Simulation summary

intermetallic CoPdPt₃ [C2/m] by DFT (r2SCAN) => calculated band gap 0.00 eV
intermetallic Ba₂Mg₅Zn₁₂ [R-3m] by DFT (r2SCAN) => calculated band gap 0.00 eV
PtTe₂Se₂ [C2/m] by hybrid DFT (HSE06) => calculated band gap 0.00 eV
C₂₅H₂₀N₂O₈ [P1] by hybrid DFT (HSE06) => calculated band gap 2.65 eV
Rb₂CdZn₅O₇ (rubidium cadmium zinc oxide) [Pmn2₁], start: r²SCAN by GW (G0W0 from r2SCAN) => calculated band gap 2.67 eV
Cd₃Hg₂Zn₃S₈ (cadmium mercury zinc sulfide) [P3m1] by optB88-vdW => calculated band gap 0.54 eV
Hf₂NiN (hafnium nickel nitride) [Cmcm] by DFT (r2SCAN) => calculated band gap 0.00 eV
KNaIn₂Br₄ (potassium sodium indium bromide) [P2/m] by hybrid DFT (HSE06) => calculated band gap 2.99 eV
intermetallic NdCd [Pm-3m] by DFT (r2SCAN) (remark: 4f levels left out) => calculated band gap 0.00 eV
ScZrRu2 [Fm-3m] by DFT (r2SCAN) => calculated band gap 0.00 eV
NOF₃ (trifluoramine oxide) [Cc] by hybrid DFT (HSE06) => calculated band gap 7.54 eV
AgHgS (silver mercury sulfide) [C2/m] by hybrid DFT (HSE06) => calculated band gap 1.71 eV
Al2S3 [R-3c] by DD-r2SCANH => calculated band gap 3.79 eV; vs measured: Al2S3 (P61): band gap = 4.1 eV
CuAgCdSiS₂Te₂ [C2] by mTASK => calculated band gap 1.34 eV
intermetallic Pd₂PtSn [P4/mmm], -1.5% biaxial strain in the (001) plane by hybrid DFT (HSE06) => calculated band gap 0.00 eV
TlFe₂Se₂ (thallium iron selenide) [Cmcm] by hybrid DFT (HSE06) => calculated band gap 1.01 eV